Simulation summary

wurtzite BP | GW (G0W0@PBE) | theoretical bandgap 1.65 eV [experiment: BP (phase not stated): band gap = 2.1 eV (approximate value)]
luzonite Al$_{0.25}$Ga$_{0.75}$As | GLLB-SC | theoretical bandgap 1.48 eV [experiment: Al0.25Ga0.75As (alloy, F-43m): band gap = 1.81 eV (film, 300 K, direct, reflectivity)]
BaSnF4 (barium tetrafluorostannate) (space group P4/nmm) | DFT-HSE06 | theoretical bandgap 4.58 eV
AlAs, [110] axis strained uniaxially by -3% | HSE06@PBE | theoretical bandgap 1.82 eV [experiment: unstrained AlAs (F-43m): band gap = 2.17 eV (298 K)]